| formula | space group | theory | result |
|---|---|---|---|
| cubic intermetallic TiRh7 | Fm-3m | GFN1-xTB (tight binding) | cell volume 453.8 Å³; number of formula units Z 4 |
| B1 YS | - | PBE | unit-cell volume 169.1 Å³; number of formula units Z 4; volume per atom 21.14 Å³ |
| Sc3Ir2Co | Cmmm | r2SCAN | unit-cell volume 390.1 Å³; number of formula units Z 4 |
| orthorhombic PdPt5B2 (palladium platinum boride) | Immm | MACE-MPA-0 (machine-learned potential) | volume of the unit cell (Z = 2) 220.1 Å³ |
| orthorhombic K3Te7 (potassium telluride) | Cmmm | r2SCAN | unit-cell volume (Z = 2) 790.6 Å³ |
| orthorhombic intermetallic Hf2Au3Ga3 | Amm2 | PBEsol | volume of the conventional unit cell 274.5 Å³; number of atoms in the cell 16 |
| NbNiSn | P63/mmc | PET-OMat-S (machine-learned potential) | unit-cell volume (6 atoms) 99.43 Å³; volume per atom 16.57 Å³ |
| rhombohedral InAl3PSb3 | R3m | OFR2 | conventional cell volume (hexagonal axes, 24 atoms) 669.0 Å³ |
| tetragonal Pt4Se3Cl2 | I-4m2 | r²SCAN+rVV10 | volume of the conventional unit cell 392.2 Å³; number of formula units Z 2 |
| rhombohedral LiNbWO6 (lithium niobium tungsten oxide) | R3 | HSE06 | unit cell volume (hexagonal axes, Z = 3) 315.6 Å³; volume per atom 11.69 Å³ |
| orthorhombic intermetallic ScPtNiZn | F222 | HSE06 | unit cell volume (16 atoms) 235.8 Å³; volume per atom 14.73 Å³ |
| SrCaZr2O6 | Imm2 | r2SCAN | conventional cell volume (20 atoms) 271.1 Å³ |
| tetragonal intermetallic Ta8Zn | I4/mmm | r2SCAN | cell volume 317.6 Å³; number of formula units Z 2 |
| tetragonal LiLaNb2O7 (lithium lanthanum niobium oxide) | I-4m2 | r2SCAN | unit cell volume 296.0 Å³; number of formula units Z 2 |
| cubic intermetallic PtCuGaZn | F-43m | HSE06 | conventional cell volume 223.4 Å³; number of atoms in the cell 16 |
| monoclinic BaSrSi4 (barium strontium silicide) | P2/m | PET-MAD-S 1.6 (machine-learned potential) | volume of the conventional unit cell (6 atoms) 147.1 Å³ |
| monoclinic intermetallic Sr2ZnGa | P21/m | r2SCAN | volume of the conventional unit cell (8 atoms) 248.4 Å³ |
| rhombohedral ZrSn3S8 (zirconium tin sulfide) | R-3m | r2SCAN | unit-cell volume (hexagonal axes, 36 atoms) 857.9 Å³; volume per atom 23.83 Å³ |
| tetragonal Rb2TlLuCl6 (rubidium thallium lutetium chloride) | P4/mmm | PET-OMat-S (machine-learned potential) | cell volume V (Z = 1) 367.2 Å³ |
| trigonal Ca2N (calcium nitride) | P-3m1 | r²SCAN+rVV10 | unit cell volume 71.28 Å³; number of formula units Z 1; volume per atom 23.76 Å³ |
| orthorhombic intermetallic Ag2CuPb | Pmn21 | r2SCAN | unit cell volume (Z = 2) 149.5 Å³ |
| tetragonal Sc4TaN5 (scandium tantalum nitride) | I4/m | r2SCAN | unit-cell volume 221.0 Å³; number of formula units Z 2; volume per atom 11.05 Å³ |
| orthorhombic Y3BiThSe5 (yttrium bismuth thorium selenide) | Cmmm | r²SCAN+rVV10 | conventional cell volume (Z = 2) 620.6 Å³ |
| tetragonal ZrTiCo2P2 (zirconium titanium cobalt phosphide) | P-4m2 | PBEsol | unit cell volume 84.17 Å³; number of atoms in the cell 6; volume per atom 14.03 Å³ |